Computed values

Calculations on tungsten sulfide selenide [No. 164] with HSE06 with spin-orbit coupling where it matters yield a CBM effective mass of 0.55 m₀.
Calculations on antifluorite dilithium telluride [No. 225] with DFT-PBEsol yield a CBM effective mass of 0.35 m₀.
Calculations on zinc-blende AlP [F-43m] (-1% biaxial strain in the (001) plane) with revPBE+D3 yield a CBM effective mass of 0.33 m₀.
Calculations on CdSb2S3Br2 [No. 11] with r2SCAN+D4 yield a CBM effective mass of 0.68 m₀.
Calculations on YScAlN3 [No. 156] with LAK yield a CBM effective mass of 0.34 m₀.
Calculations on Sn4S2TeSe [No. 6] (+2.4% (001) biaxial strain, out-of-plane dimension fixed) with rVV10 (remark: doubtful) yield a CBM effective mass of 0.37 m₀.
With DFT-r2SCAN, we obtain for wurtzite MgO [P63mc] (on the lattice of ZnO) a CBM effective mass of 0.37 m₀.
With DFT (LDA), we obtain for MgZnSe2 [P3m1] a CBM effective mass of 0.13 m₀.
Calculations on vacancy-ordered double perovskite dicesium tin hexaiodide with DFT-r2SCAN yield a CBM effective mass of 0.29 m₀.
Calculations on Ba2SrTi3O9 [No. 38] ((001)-plane biaxial strain: -1.6%) with DFT-PBEsol yield a CBM effective mass of 0.60 m₀.
Calculations on mercury difluoride [No. 225] (at p = 6 GPa) with DFT-PBE yield a CBM effective mass of 0.28 m₀.
Calculations on ordered Sc0.5In0.5N [No. 156] with DFT-PBEsol yield a CBM effective mass of 0.20 m₀.